Simulation summary

[r2SCAN+rVV10 with HSE06 band edges] orthorhombic ScAlN₂(110) [wurtzite (10-10)] deposited on cubic SrTiO₃(110): VBO (ScAlN₂ relative to SrTiO₃) = 1.67 eV, CBO (ScAlN₂ relative to SrTiO₃) = 2.54 eV
[r2SCAN+rVV10 with HSE06 band edges] Pm-3m TlCl(110) on R-3c Ga2O3(01-12): VBO (TlCl relative to Ga₂O₃) = 1.55 eV, CBO (TlCl relative to Ga₂O₃) = -0.81 eV
[r2SCAN+rVV10 with HSE06 band edges] hexagonal MoS₂(0001) deposited on SiC(111)B (F4̄3m): VBO (MoS₂ relative to SiC) = 0.03 eV, CBO (MoS₂ relative to SiC) = -0.75 eV
[r2SCAN+rVV10 with HSE06 band edges] cubic BP(110) deposited on cubic SiC₂N₄(110): VBO (BP relative to SiC₂N₄) = 1.20 eV, CBO (BP relative to SiC₂N₄) = -2.41 eV
[r2SCAN+rVV10 with HSE06 band edges] tetragonal TeO₂(100) deposited on cubic BaO(100): VBO (TeO₂ relative to BaO) = -1.27 eV, CBO (TeO₂ relative to BaO) = -0.367 eV
[r2SCAN+rVV10 with HSE06 band edges] R-3m GeSb2Te4(0001) on Pbam Ca2SnO4(010): VBO (GeSb₂Te₄ relative to Ca₂SnO₄) = 2.54 eV
[r2SCAN+rVV10 with HSE06 band edges] cubic BaS(100) deposited on olivine-type BeAl₂O₄(010): VBO (BaS relative to BeAl₂O₄) = 2.69 eV, CBO (BaS relative to BeAl₂O₄) = -2.65 eV
[r2SCAN+rVV10 with HSE06 band edges] tetragonal SrHBr(001) deposited on hexagonal MoTe₂(0001): VBO (SrHBr relative to MoTe₂) = -1.92 eV, CBO (SrHBr relative to MoTe₂) = 1.64 eV
[r2SCAN+rVV10 with HSE06 band edges] cubic BaF₂(111) deposited on trigonal SrMg₂As₂(0001): VBO (BaF₂ relative to SrMg₂As₂) = -6.22 eV, CBO (BaF₂ relative to SrMg₂As₂) = 0.76 eV
[r2SCAN+rVV10 with HSE06 band edges] Pnma SrCO3(101) on Fm-3m ZrO2(110): VBO (SrCO₃ relative to ZrO₂) = -1.00 eV, CBO (SrCO₃ relative to ZrO₂) = 0.403 eV
[r2SCAN+rVV10 with dielectric-dependent hybrid r2SCAN band edges] cubic InAs(110) deposited on cubic CuI(110) (remark: not checked against measurements): VBO (InAs relative to CuI) = 0.44 eV, CBO (InAs relative to CuI) = -2.21 eV
[r2SCAN+rVV10 with HSE06 band edges] orthorhombic BaSi₂O₅(100) deposited on trigonal Sm₂O₂S(0001) (remark: 4f levels left out): VBO (BaSi₂O₅ relative to Sm₂O₂S) = -1.31 eV, CBO (BaSi₂O₅ relative to Sm₂O₂S) = 1.44 eV